According to G0W0@r2SCAN, In2V2O7 (space group C2/m) (start: r²SCAN) has a CBM spin splitting (G0W0, r²SCAN starting point) of 0.43 eV and a valence band edge spin splitting (G0W0 on r2SCAN) of 3.25 eV.